Calculated properties

At the HSE06 level, BeCu2ZrS4 [P1] shows a cell volume of 283.5 Å³ and a number of atoms in the cell of 16. According to r2SCAN, InCuScY [F-43m] has a cell volume (16 atoms) of 352.4 Å³ and a volume per atom of 22.03 Å³. At the r2SCAN level, AlCoSi [F-43m] shows a cell volume (12 atoms) of 162.2 Å³ and a volume per atom of 13.52 Å³. At the SG4 level, Zn2SrAs2 [P-3m1] shows a cell volume of 109.1 Å³ and a number of formula units Z of 1. According to r2SCAN, Ca3LiSb [Cmcm] has a cell volume of 606.4 Å³ and a number of formula units Z of 4. At the r2SCAN level, NbRh2NaO6 [C2/m] shows a cell volume of 268.6 Å³, a number of atoms in the cell of 20 and a volume per atom of 13.43 Å³. At the r2SCAN level, Cu2Ge [Fm-3m] shows a cell volume (12 atoms) of 177.8 Å³. According to LDA, MoNbN [P4/nmm] has a cell volume (6 atoms) of 72.89 Å³ and a volume per atom of 12.15 Å³. At the r2SCANh level, PdBaS2 [Cmcm] shows a cell volume (Z = 4) of 413.1 Å³. At the r2SCAN+rVV10 level, ZrTl4S4 [P21/c] shows a cell volume of 1036 Å³, a number of formula units Z of 4 and a volume per atom of 28.78 Å³. According to r2SCAN, NbSnO4 [P213] has a cell volume of 352.0 Å³, a number of atoms in the cell of 24 and a volume per atom of 14.67 Å³. At the PET-OMat-S (machine-learned potential) level, Ag2Sr2SiGe [Pmm2] (remark: doubtful: it relaxed to a cell whose proportions differ from the given one's by over 8%) shows a cell volume of 152.3 Å³, a number of atoms in the cell of 6 and a volume per atom of 25.38 Å³. According to HSE06, InCdLiTe2Se [Cm] has a cell volume of 377.6 Å³ and a number of formula units Z of 2. At the r2SCAN level, Zn4Ag4Sr3 [Immm] shows a cell volume (Z = 2) of 528.9 Å³. At the PBE level, V3HfO8 [P-4m2] shows a cell volume (12 atoms) of 121.6 Å³. At the r2SCAN level, Pb5TeS4 [I4/m] shows a cell volume (20 atoms) of 567.2 Å³. At the PBE level, Ge2STe [Pm] shows a cell volume of 103.9 Å³, a number of formula units Z of 1 and a volume per atom of 25.97 Å³. According to HISS, Ga5RuSc [P4/mmm] has a cell volume of 117.1 Å³, a number of formula units Z of 1 and a volume per atom of 16.72 Å³. According to BEEF-vdW, PbFCl-type BiOBr has a cell volume of 142.1 Å³ and a number of formula units Z of 2. According to r2SCAN+rVV10, Sn2Te5 [R-3m] has a cell volume (hexagonal axes, Z = 3) of 661.3 Å³. At the r2SCAN+SOC level, ZnAgAu2Ti2Mg2 [P-4m2] shows a cell volume (Z = 1) of 133.7 Å³ and a volume per atom of 16.72 Å³. According to HSE06, Zr3Sb4O12 [Ccc2] has a cell volume of 1170 Å³ and a number of atoms in the cell of 76. At the r2SCAN level, IrPd [R-3m] shows a cell volume (hexagonal axes, 6 atoms) of 86.69 Å³. According to SevenNet-l3i5 (machine-learned potential), Fe3TeO6 [R3] has a cell volume (hexagonal axes) of 349.4 Å³ and a number of formula units Z of 3.